Simulation summary

| Compound | Space group | Functional | Result |
|---|---|---|---|
| GaHF2 | P4/mmm | SevenNet-0 (machine-learned potential) | unit cell volume (Z = 1) 50.93 Å³; volume per atom 12.73 Å³ |
| osmium sesquisilicide | P-4c2, #116 | DFT-r2SCAN | volume of the unit cell 280.4 Å³; number of formula units Z 4 |
| Al2O6SnSr | I-42m, #121 | rigid-ion Morse (force field) | volume of the unit cell (Z = 2) 208.7 Å³ |
| HgPb5S6 | C2/m, #12 | PET-MAD-S 1.6 (machine-learned potential) | conventional cell volume 621.9 Å³; number of atoms in the cell 24 |
| SnO | Pca21 | r2SCAN+rVV10 | cell volume (Z = 4) 151.6 Å³ |
| Ru7Cu | Cmm2 | DFT-r2SCAN | volume of the conventional unit cell (16 atoms) 213.3 Å³; volume per atom 13.33 Å³ |
| Al5InSb6 | R3, #146 | DFT-HSE06 | volume of the unit cell (hexagonal axes) 1087 Å³; number of formula units Z 3; volume per atom 30.19 Å³ |
| Al5Co2Ni2Pt | P4/mmm, #123 | MACE-MPA-0 (machine-learned potential) | cell volume V (Z = 1) 123.5 Å³; volume per atom 12.35 Å³ |
| O8SnSr2Ti2 | C2/m, #12 | Hartree-Fock | unit-cell volume 365.9 Å³; number of atoms in the cell 26 |
| Br13Tl5 | F23, #196 | r2SCAN+rVV10 | conventional cell volume (Z = 4) 2817 Å³ |
| CoHfNiSi2 | I-4m2, #119 | SevenNet-l3i5 (machine-learned potential) | unit cell volume (10 atoms) 135.0 Å³ |
| Al3Co2Cu | P4/mmm, #123 | r2SCAN+rVV10 | cell volume 70.23 Å³; number of atoms in the cell 6 |
| AlBaLiMgN4Si | I-4, #82 | DFT-r2SCAN | unit cell volume 887.8 Å³; number of atoms in the cell 72 |
| In2Si | P-3m1, #164 | DFT-r2SCAN | cell volume V (Z = 26) 1949 Å³ |
| Na6ZnSb2 | C2/m | optB88-vdW | unit cell volume 508.0 Å³; number of atoms in the cell 18 |
| SrMgMnBi2 | P-3m1 | DFT-r2SCAN | volume of the unit cell 311.3 Å³; number of formula units Z 2 |